DFT results

* cubic LiMgPdSn (F-43m): MACE-MPA-0 (machine-learned potential) unit cell volume 276.0 Å³, number of formula units Z 4